Computed values

Compound & Space group & Case & Method & Remark & Result \\
\hline
ordered Cr$_{3}$Sn$_{0.5}$Si$_{0.5}$ & P$\bar{3}$, No. 147 & - & SCAN+rVV10 & doubtful: it includes the strain energy of another functional's geometry & formation energy 0.15 eV per atom \\
MgZn2-type CsNa$_{2}$ & - & - & r2SCAN & - & interband ε2 (0.5 eV) 37; interband ε2 (0.75 eV) 25; interband ε2 (1 eV) 13; interband ε2 (1.25 eV) 6.3; interband ε2 (1.5 eV) 3.5; interband ε2 (2 eV) 1.8 \\
indium molybdenum sulfide (InMo$_{3}$S$_{3}$) & P6$_{3}$/m, No. 176 & (21$\bar{3}$0) surface plane & r²SCAN+rVV10 & - & surface energy 0.33 J/m² \\
TlCr2Cl6 & P21/m & - & r²SCAN+U+rVV10 & - & electrons per atom (filled shells, Tl 6s) 2.0; band centre from the Fermi level (filled shells, Tl 6s) -4.78 eV; electrons per atom (filled shells, Tl 6p) 0.7; electrons per atom (filled shells, Cr 3d) 4.5; band centre from the Fermi level (filled shells, Cr 3d) -3.44 eV; electrons per atom (filled shells, Cl 3p) 5.5 \\
Rb2Sc2Sb2O & I4/mmm & - & HSE06 & - & calculated band gap 0.51 eV \\
calcium fluoride (CaF$_{2}$) & Fm$\bar{3}$m, No. 225 & O substituting for F adjacent to Na substituting for Ca (OF–NaCa) & PBE0 & the host may rearrange around Na_Ca–O_F(0) & transition level above valence band (0/-1) 3.38 eV \\
Y3MnO6 & Cmc21 & - & r²SCAN+U & - & electron mass (along c) 14 m_e \\
AlGaAs$_{2}$(110) with a MoNi$_{3}$ overlayer & - & - & r²SCAN with HSE06 band edges & this method failed its lab check & electron barrier 0.80 eV; hole barrier 0.94 eV \\
rubidium strontium mercury chloride (RbSrHgCl$_{5}$) & C2/c, No. 15 & - & r²SCAN+rVV10 & - & mean Bader charge (Rb) 0.88 e; mean Bader charge (Sr) 1.63 e; mean Bader charge (Hg) 0.90 e; mean Bader charge (Cl) -0.68 e \\
ordered GeS$_{1.5}$Se$_{0.5}$ & Pm, No. 6 & +2% biaxial strain parallel to (100) & B1WC & - & calculated smallest direct gap 1.278 eV \\
rhodium zinc antimonide (Rh$_{4}$Zn$_{3}$Sb) & I4/mmm, No. 139 & Pb substituting for Sb (PbSb), site fraction 1/4 & LDA & doubtful: it includes the strain energy of another functional's geometry & substitution energy 1.08 eV \\
Sn$_{3}$PtS$_{6}$Se$_{2}$ & P3m1, No. 156 & under uniaxial strain of +2.4% in the [11$\bar{2}$0] direction, other dimensions fixed & r²SCAN+D3(BJ) & - & mean distance to the nearest neighbour 2.544 Å; shortest distance from Sn to its first shell of neighbours 2.561 Å; longest distance from Sn to its first shell of neighbours 2.682 Å \\